Computed values

formula	symmetry	case	measured	theory	remark	result
cubic CdZr3H	Pm-3m	-	-	DFT-r2SCAN	-	formation energy -0.26 eV/atom
Sc6Ga2O	Fm-3m	(110) surface, ending in half a plane of Sc over Sc2Ga2O	-	DFT-r2SCAN	-	outer atoms move out from slab middle (Sc) -0.33 Å
rhombohedral Pd4Mg3Sb	R-3m	neutral antimony vacancy, 32-atom supercell, referenced to the pure elements	-	DFT-PBEsol	-	formation energy 2.50 eV
tetragonal Al2PtPdSc2Li2	P-4m2	-	-	DFT-r2SCAN	-	mean Bader charge (Li) 0.83 e; mean Bader charge (Sc) 1.54 e; mean Bader charge (Pd) -2.62 e; mean Bader charge (Pt) -3.46 e; mean Bader charge (Al) 0.68 e
HfTi3O5	P21/c	-	-	r2SCAN+U	the magnetic order is undecided	largest atomic moment 0.71 μB; magnetisation 0.00 T; size of the spin polarisation at Fermi level 4 %
cubic InZn6Ca12	Im-3	-	-	DFT-r2SCAN	metallic, and in good metals electrons carry most of the heat	bulk over shear modulus 1.73; longitudinal sound speed 4.12 km/s; transverse sound speed 2.35 km/s; mean sound speed 2.62 km/s; Debye temperature 250 K; minimum lattice thermal conductivity 0.51 W/(m K)
monoclinic Ga2MgBa2P4	C2/m	-	-	DFT-r2SCAN	-	mean phonon frequency (Ba) 80 cm-1; mean phonon frequency (Mg) 185 cm-1; mean phonon frequency (Ga) 158 cm-1; mean phonon frequency (P) 235 cm-1
rhombohedral AlLu3O6	R-3	electrons	-	HSE06+SOC	-	Seebeck coefficient at 600 K (doping 1e+18 per cm³) -466 μV/K; Seebeck coefficient at 600 K (doping 1e+19 per cm³) -271 μV/K; Seebeck coefficient at 600 K (doping 1e+20 per cm³) -107 μV/K
wurtzite magnesium telluride	-	at 1 gigapascals	MgTe (β, wurtzite, P63mc) at ambient pressure: band gap 3.49 eV (direct)	sX-LDA	-	computed band gap 3.18 eV
cubic zirconium oxide sulfide	-	nitrogen substitutional on oxygen	-	the study of a defect in HSE06 (with r2SCAN's lattice and size correction)	-	defect's donor level by HSE06, below the conduction-band bottom 2.56 eV; defect's acceptor level by HSE06, above the valence-band top 1.00 eV; defect's deepest level by HSE06, from the nearer band edge 1.00 eV
orthorhombic stannic sulfide	Pbcn	-	-	vdW-DF	-	lowest optical phonon at the zone centre (negative if imaginary) 20.09 cm⁻¹
tetragonal Zn4La5Ge	P4/mmm	-	-	DFT-r2SCAN	-	states at the Fermi level 0.93 per eV per atom
monoclinic Gd2GeO5	P2_1/c	-	density 7.07 g/cm³	DFT-r2SCAN	-	shear modulus 47.6 GPa; Young's modulus 125 GPa; Poisson ratio 0.32; density 7.10 g/cm³; hydrostatic bulk modulus 101 GPa; universal anisotropy index 1.5
a-ZrO2/crystalline Ni3Ti interface, interfacial oxygen 7 nm⁻²	-	-	-	DFT-r2SCAN	a learned potential made the glass; this method failed its lab check	effective work function 4.246 eV
triclinic La2Te5O13	P-1	-	-	r2SCAN+rVV10	-	computed layer band gap 3.62 eV; computed layer least direct gap 3.62 eV; computed layer band gap with spin-orbit coupling 3.57 eV
SbS2	P21	-	-	Boltzmann equation in r2SCAN+rVV10	-	share of the lattice thermal conductivity that is tunnelling between modes at 300 K by the Boltzmann equation in r2SCAN 11.00 %; ratio of the best direction's lattice thermal conductivity to the worst's at 300 K by the Boltzmann equation in r2SCAN 1.88; lattice thermal conductivity in its worst direction at 300 K by the Boltzmann equation in r2SCAN 0.99 W/(m K); mean width of the phonons, as a share of their frequency, at 300 K by the Boltzmann equation in r2SCAN 2.80 %; mean lattice thermal conductivity at 300 K by the Boltzmann equation in r2SCAN 1.33 W/(m K)
Sr0.5Pb0.5SnO3/SrZrO3 heterostructure (substrate: Sr0.5Pb0.5SnO3(001))	-	-	-	a dielectric-dependent hybrid+SOC	this method failed a lab check: barrier for electrons	electron barrier from the first layer into the second 1.707 eV
non-crystalline Te0.6As0.2Sb0.2	-	-	-	r2SCAN+D3	a learned potential made the glass	formation energy 0.054 eV/atom
trigonal Zn3BeSSe3	P3m1	-	-	PET-MAD-S 1.6 (machine-learned potential)	-	volume 20.6 Å³/atom
bixbyite diindium trioxide	-	molybdenum–fluorine defect pair (Mo(In)–F(O))	-	PBE0	-	transition level above valence band (+4/+3) 1.67 eV; transition level above valence band (+3/+2) 2.35 eV
monoclinic HfTl2Te3	P2_1/m	-	-	DFT-r2SCAN	-	density 7.85 g/cm³; energy above competing phases -5 meV/atom; cohesive energy 3.58 eV/atom
hexagonal CoY	P6_3/mmc	(30-31) surface plane	-	DFT-r2SCAN	-	surface energy 1.42 J/m2
forsterite (dimagnesium silicate)	Pnma	-	-	DFT-HSE06	-	net magnetic moment 0.00 μB/atom
orthorhombic PaCa2N3	Cmcm	-	-	DFT-r2SCAN	-	net magnetic moment 0.00 μB/atom
tetragonal Ca3Rb4Cl10	I4/mmm	-	-	r2SCAN+rVV10	-	volume 31.1 Å³/atom
monoclinic NpMg2K3S6	C2/m	-	-	DFT-r2SCAN	-	hole mass (along b) 8.6 m_e; hole mass (at 8° from [10−1]) 10 m_e; hole mass (at 16° from [101]) 28 m_e
cubic scandium sesquioxide	Ia-3	iron in an interstitial position, at the allowed chemical potentials that minimize its formation energy	-	r2SCAN with HSE06 band edges	further charges may be stable	formation energy with Fermi level at valence band top (charge +4) -5.17 eV; formation energy with Fermi level at valence band top (charge +3) -4.55 eV; formation energy with Fermi level at valence band top (charge +2) -2.73 eV; formation energy with Fermi level at valence band top (charge 0) 4.76 eV
MgPd2In	Fm-3m	-	-	DFT-r2SCAN	-	volume 16.6 Å³/atom
tetragonal Ni9NbSc2	P4/mmm	-	-	DFT-r2SCAN	-	magnetisation 0.019 T; spin polarisation at Fermi level -47 %
cubic ZnPdRhIn	F-43m	-	-	r2SCAN+rVV10	-	density of states within about 0.2 eV of the Fermi level 0.463 states/eV per atom; mean Fermi velocity 5.616 10⁵ m/s
orthorhombic ordered BaTe0.8S0.2	Immm	-	-	r2SCAN+rVV10	-	volume 41.0 Å³/atom
In2Te3	Cm	-	-	r2SCAN+rVV10	-	electrons per atom (filled shells, In 5s) 1.1; band centre from the valence band top (filled shells, In 5s) -5.79 eV; electrons per atom (filled shells, In 5p) 1.7; electrons per atom (filled shells, Te 5s) 1.7; band centre from the valence band top (filled shells, Te 5s) -10.79 eV; electrons per atom (filled shells, Te 5p) 4.3